Calculated properties

| Crystal | Space group | Theory | Result |
|---|---|---|---|
| ZnPt2Pd8 | C2/m | DFT (r2SCAN) | elastic constant (C44) 83.5 GPa; elastic constant (C55) 33.7 GPa; elastic constant (C66) 80.0 GPa; elastic constant (C15) -15.6 GPa; elastic constant (C25) -6.0 GPa; elastic constant (C35) 12.3 GPa |
| Ti3MgLa2Ca2O12 | P1 | DFT (r2SCAN) | formation energy -3.49 eV per atom |